First-principles data

With DFT (r2SCAN), we obtain for ordered Mg0.5Zn1.5Au (space group Immm) an energy width ΔE of the hyperbolic window of 0.00 eV and an average interband contribution to Im(ε) in the 800–2500 nm range of 44.

Calculations on Li2BaW2O8 (space group C2/c) with DFT (r2SCAN) yield a B_0 of 35 GPa.

Calculations on NaRhTe2 (space group R3m) with revTPSS yield a V/N of 25.5 Å^3/atom.

With DFT (r2SCAN), we obtain for Cu2AuGeSe4 (space group I-42m) an unscreened Drude plasma frequency ħω_p of 2.71 eV, a lowest principal unscreened plasma frequency of 2.62 eV, an energy of the lowest plasmon mode of 16.25 eV, a solar absorptance of an opaque sample of 68 %, a visible light transmission (VLT) through a 10 nm film of 62 % and an energy width ΔE of the hyperbolic window of 0.00 eV.

Calculations on K3Na2SnP3 (space group Cmce) with r2SCAN+rVV10 shifted to the HSE06 gap yield a theoretical absorption onset energy minus bandgap of 0.12 eV, a photon energy at which the direct absorption coefficient reaches 10 μm⁻¹ of 2.42 eV, a direct optical absorption coefficient α at λ = 589 nm of 2.7 per μm and a photovoltaic efficiency limit of a 0.5 μm film from direct optical transitions of 22.2 %.

With hybrid DFT (HSE06), we obtain for AcAgCl4 (space group C2/m) a theoretical E_g^dir of 4.23 eV, a theoretical band-gap energy (incl. SOC) of 4.11 eV and a theoretical spin-orbit-corrected direct band-gap energy of 4.22 eV.

With DFT (r2SCAN), we obtain for CrSb2F (space group I4/mmm) an absorptive part of the interband relative permittivity at 3 eV of 15 and an absorptive part of the interband relative permittivity at 5 eV of 5.9.

With r2SCAN+rVV10, we obtain for In(101)/SnO2(100) (rutile structure) (remark: this method failed its lab check) a reversible work per unit area to separate the interface into two free surfaces of 0.88 J/m2, a work of adhesion W_ad (at most 2γ_metal) of 0.88 J/m2 and a contact angle θ of 45 deg.

Calculations on Cs4KRb3Te4 (space group P-43m) with DFT (PBEsol) yield an average high-frequency dielectric constant of 3.596, a mean long-wavelength refractive index of 1.896 and an optical birefringence (extraordinary minus ordinary) of 0.000.

Calculations on Mg2Cd3TeS4 (space group I-4m2) (at 300 K) with r2SCAN+rVV10 yield an a-axis phonon thermal conductivity κ_ph of 4.7 W/m·K, a phonon thermal conductivity along b of 4.7 W/m·K and a lattice thermal conductivity κ_l in the c direction of 1.7 W/m·K.

Calculations on TeO3 (space group Pnma) with DFT (r2SCAN) yield a highest LO frequency of the IR-active modes of 889 cm⁻¹.

With r2SCAN+U, we obtain for La2MnSnO6 (space group R-3) a ρ of 6.74 g/cc.

Calculations on CsSbCl4 (space group C2/m) with r2SCAN+rVV10 yield a ⟨V_Bader⟩(Cs) of 36.8 Å^3, a ⟨V_Bader⟩(Sb) of 20.7 Å^3 and a ⟨V_Bader⟩(Cl) of 31.0 Å^3.

Calculations on BiGeTe2 (space group R-3m) with optB86b-vdW yield a heat of formation of -0.08 eV/atom.

Calculations on BaSrIr2N2 (space group P-4m2) with DFT (r2SCAN) yield a shortest Ir–N bond length of 1.88 Å, a shortest Sr–N bond length of 2.71 Å and a shortest Ba–N bond length of 2.90 Å.

Calculations on CsAgBr2 (space group P4/nmm) with r2SCAN+D3(BJ)+SOC yield a heat of formation of -1.39 eV/atom.

Calculations on ordered MoSi0.5Ge1.5 (space group C2) with MACE-MPA-0 (machine-learned potential) yield a lowest Γ-point phonon frequency excluding acoustic modes (imaginary reported as negative) of 83.06 cm⁻¹.

Calculations on C15H8F5NO3 (space group P2_1) with r2SCAN+rVV10 yield a ⟨V_Bader⟩(C) of 8.9 Å^3, a ⟨V_Bader⟩(H) of 6.2 Å^3, a ⟨V_Bader⟩(O) of 15.6 Å^3, a ⟨V_Bader⟩(N) of 15.2 Å^3 and a ⟨V_Bader⟩(F) of 14.9 Å^3.

With DFT (r2SCAN), we obtain for CoGa2S4 (space group I-42m) a theoretical E_gap of 1.49 eV.

Calculations on a Tm-on-Ag substitution in chalcopyrite AgGaSe₂ with r2SCAN with HSE06 band edges (remark: further charges may be stable; 4f levels left out) yield an ε(+2/+1) − E_v of 1.34 eV, an E_c − ε(+2/+1) of 0.06 eV, an ε(+1/0) − E_v of 1.39 eV and a donor ionization energy (+1/0) of 0.01 eV.

With r2SCAN+rVV10, we obtain for Fm-3m Cu(100) with a Fddd TiGe2(111) overlayer, lattice match 3 a work per unit area to separate the interface into two free surfaces of 2.71 J/m2, a closest atomic contact across the interface of 2.33 Å and an interfacial contact potential of -0.154 eV.

Calculations on TiCoPt (space group Cmcm) with DFT (r2SCAN) yield a modulus of elasticity in shear of 76.3 GPa, a modulus of elasticity in tension of 202 GPa, a Poisson's ratio σ of 0.32, a ρ of 12.2 g/cc, a bulk modulus of 190 GPa and a universal elastic anisotropy index of 0.64.

With DFT (r2SCAN), we obtain for CaLa3Mg5 (space group I4_1/amd) (remark: the magnetic order is undecided) a maximum atomic magnetic moment μ_max of 0.16 Bohr magnetons, a μ_0M_s of 0.00 T, an absolute value of the spin polarization at E_F of 0.00 % and a magnetic energy difference ΔE = E_other − E_FM (lowest-energy other order) of -2 meV per magnetic atom.

With r2SCAN+rVV10, we obtain for CsCaICl2 (space group P4/mmm) an energy spacing of the two uppermost valence bands of 0.00 eV.